formula & space group & method & remark & result \\
\hline
AsFe₂MnO₆ & R3, No. 146 & r²SCAN & another spin order may be lower & net moment m per formula unit 5.22 μB \\
HgMg₂S₄Zn & I-42m, No. 121 & r²SCAN & - & net moment 0.00 μB/formula unit \\
CoNi2Pt3 & Cmmm & r²SCAN & - & total spin moment 5.08 μB/formula unit \\
CaHf₃N₄ & P6₃/mmc, No. 194 & r²SCAN & - & magnetic moment 0.00 μB per formula unit \\
NaNbO3 & Cc & r²SCAN & - & magnetic moment 0.00 μB per formula unit \\
CaGd2Mg2Si3O12 & I41/acd & r²SCAN & the magnetic order is undecided & net moment m per formula unit 0.00 μB \\
As₂Ge₃Te₆ & R-3m, No. 166 & vdW-DF-cx & - & total magnetic moment per formula unit 0.00 μB \\
Pt₂Ru₃ & R-3m, No. 166 & r²SCAN & - & total spin moment per formula unit 0.00 μB \\
Cu₉In₂Ti & R-3m, No. 166 & r²SCAN & - & magnetic moment 0.00 μB/formula unit \\
Cs₃IS & Pnma, No. 62 & r²SCAN & - & magnetic moment 0.00 μB/formula unit \\
BeCu & Pm-3m, No. 221 & r²SCAN+rVV10 & - & magnetic moment 0.00 μB/formula unit \\
MnO₄Ru & Cmmm, No. 65 & rVV10 & doubtful & net moment 1.35 μB/formula unit \\
CoMn₂Sn & Pmm2, No. 25 & GGA-PBE & - & magnetic moment 0.00 μB per formula unit \\
Ag₁₆Hg₇O₃₂RuSi₈ & P1, No. 1 & r²SCAN & the magnetic order is undecided & total magnetic moment 3.03 μB per formula unit \\
VO & Pmmn & r²SCAN & - & magnetic moment per formula unit 0.00 μB \\
CrCl2 & Pnnm & vdW-DF-cx & in its own antiferromagnetic order & total magnetic moment 0.00 μB/formula unit \\